Simulation summary

HSE06 with spin–orbit coupling run on AlAs0.1875P0.8125/Al0.25Ga0.75P on Al0.375Ga0.625P(001) finished: CBM of the second layer relative to the first layer = 0.465 eV, VBM of the first layer relative to the second layer = -0.281 eV, calculated bandgap of the first layer = 2.050 eV, calculated bandgap of the second layer = 2.234 eV
HSE06 with spin–orbit coupling run on In0.625Ga0.375P/In0.25Ga0.75As0.5P0.5 heterojunction on a (001) In0.1875Ga0.8125As substrate finished: CBM of the second layer relative to the first layer = -0.031 eV, VBM of the first layer relative to the second layer = -0.276 eV, calculated bandgap of the first layer = 1.681 eV, calculated bandgap of the second layer = 1.375 eV
HSE06 with spin–orbit coupling run on In0.1875Al0.8125N/gallium nitride heterojunction on a (0001) ZnO substrate finished: CBM of the second layer relative to the first layer = -0.398 eV, calculated bandgap of the first layer = 3.665 eV, calculated bandgap of the second layer = 3.036 eV
HSE06 with spin–orbit coupling run on ZnSe/Zn0.4375Mg0.5625S0.625Se0.375 on ZnSe(001) finished: CBM of the second layer relative to the first layer = 0.280 eV, VBM of the first layer relative to the second layer = 0.764 eV, calculated bandgap of the first layer = 2.32 eV, calculated bandgap of the second layer = 3.37 eV
a dielectric-dependent hybrid with spin–orbit coupling run on SrHf0.25Ti0.75O3/Sr0.5Pb0.5TiO3 heterojunction on a (001) SrTiO3 substrate (remark: this method failed a lab check: barrier for electrons) finished: CBM of the second layer relative to the first layer = -0.103 eV
HSE06 with spin–orbit coupling run on gallium nitride/In0.125Al0.875N heterojunction on a (0001) ZnO substrate finished: CBM of the second layer relative to the first layer = 0.700 eV, calculated bandgap of the first layer = 3.04 eV, calculated bandgap of the second layer = 4.15 eV
HSE06 with spin–orbit coupling run on gallium arsenide/In0.125Al0.875As0.6875P0.3125 heterojunction on a (001) GaAs substrate finished: CBM of the second layer relative to the first layer = 0.066 eV, VBM of the first layer relative to the second layer = 0.617 eV, calculated bandgap of the first layer = 1.304 eV, calculated bandgap of the second layer = 1.988 eV
HSE06 with spin–orbit coupling run on InAs0.8125P0.1875/indium arsenide heterojunction on a (001) InAs substrate finished: CBM of the second layer relative to the first layer = -0.083 eV, VBM of the first layer relative to the second layer = -0.046 eV, calculated bandgap of the first layer = 0.429 eV, calculated bandgap of the second layer = 0.300 eV
HSE06 with spin–orbit coupling run on In0.5Al0.5As0.5625P0.4375/InAs0.625P0.375 heterojunction on a (001) InP substrate finished: CBM of the second layer relative to the first layer = -0.709 eV, VBM of the first layer relative to the second layer = -0.316 eV, calculated bandgap of the first layer = 1.72 eV, calculated bandgap of the second layer = 0.697 eV
HSE06 with spin–orbit coupling run on In0.625Ga0.375As/InP on GaAs0.5625Sb0.4375(110) finished: CBM of the second layer relative to the first layer = 0.342 eV, VBM of the first layer relative to the second layer = 0.490 eV, calculated bandgap of the first layer = 0.574 eV, calculated bandgap of the second layer = 1.407 eV
HSE06 with spin–orbit coupling run on In0.5625Ga0.4375As0.875Sb0.125/InAs0.375Sb0.625 on Al0.6875Ga0.3125Sb(001) (remark: a layer has next to no gap) finished: CBM of the second layer relative to the first layer = 0.252 eV, VBM of the first layer relative to the second layer = -0.309 eV, calculated bandgap of the first layer = 0.031 eV, calculated bandgap of the second layer = -0.025 eV
HSE06 with spin–orbit coupling run on indium phosphide/GaAs0.4375Sb0.5625 heterojunction on a (001) InP substrate finished: CBM of the second layer relative to the first layer = 0.180 eV, VBM of the first layer relative to the second layer = -0.872 eV, calculated bandgap of the first layer = 1.384 eV, calculated bandgap of the second layer = 0.693 eV
a dielectric-dependent hybrid with spin–orbit coupling run on La0.5Y0.5Sc0.75In0.25O3/PbTi0.5Ge0.5O3 heterojunction on a (001) SrTiO3 substrate (remark: this method failed a lab check: barrier for electrons) finished: CBM of the second layer relative to the first layer = -2.538 eV
a dielectric-dependent hybrid with spin–orbit coupling run on LaAl0.25Sc0.75O3/lead metastannate heterojunction on a (001) LaAl0.25Sc0.75O3 substrate (remark: this method failed a lab check: barrier for electrons) finished: CBM of the second layer relative to the first layer = -2.726 eV
HSE06 with spin–orbit coupling run on In0.5625Al0.4375P/GaP0.5625Sb0.4375 heterojunction on a (001) InP substrate finished: CBM of the second layer relative to the first layer = 0.000342 eV, VBM of the first layer relative to the second layer = -0.799 eV, calculated bandgap of the first layer = 1.84 eV, calculated bandgap of the second layer = 1.04 eV
HSE06 with spin–orbit coupling run on In0.625Al0.375As/In0.9375Ga0.0625P heterojunction on a (001) In0.9375Ga0.0625P substrate finished: CBM of the second layer relative to the first layer = -0.051 eV, VBM of the first layer relative to the second layer = 0.305 eV, calculated bandgap of the first layer = 1.158 eV, calculated bandgap of the second layer = 1.412 eV